According to r²SCAN, triclinic Y₆NiBr₁₀ in P-1 has a unit cell volume (Z = 1) of 535.0 Å³.
According to MS1, orthorhombic LuAlTa₂O₈ in Imm2 has a unit-cell volume of 279.2 Å³ and a number of formula units Z of 2.